| Compound | Method | Result |
|---|---|---|
| cubic ZnSe (110) covered by tetragonal AlGaAs₂ (100) [zincblende (110)] | r2SCAN+rVV10 | work of separation 1.55 J/m2; minimum distance across the interface 2.40 Å; interface dipole 0.13 eV |
| cubic BaS (100) covered by tetragonal SrHCl (001) | r2SCAN+rVV10 | work of separation 0.242 J/m2; minimum interfacial distance 3.50 Å; interface dipole 0.340 eV |
| monoclinic CuAl (101̄) covered by B2 HoRh (111) | r2SCAN+rVV10 | work of separation 3.90 J/m2; minimum interfacial distance 2.41 Å; CPD -0.515 eV |
| R-3m MoB2(10-14) on I4/mmm Gd2BiO2(103) | r2SCAN+rVV10 | work of separation 1.60 J/m2; minimum interfacial distance 1.49 Å; CPD 1.10 eV |